First-principles data

Crystal & Space group & Method & Remark & Orientationally averaged effective hole mass (harmonic average) [mₑ] & Voigt–Reuss–Hill shear modulus [GPa] & Aggregate Young's modulus Y (VRH) [GPa] & Highest zone-center phonon frequency of the computed cell [cm⁻¹] & Energy relative to the composition-weighted average of ScCuO₂ and YCuO₂ in their R3̄m forms [meV atom⁻¹] & Poisson's ratio (Hill) \\
\hline
monoclinic YSc₂Cu₃O₆ & #12 & GGA-PBEsol & doubtful: it relaxed to a cell whose proportions differ from the given one's by over 8% & 3.106 & 42.83 & 116.7 & 688.2 & 11.46 & 0.362 \\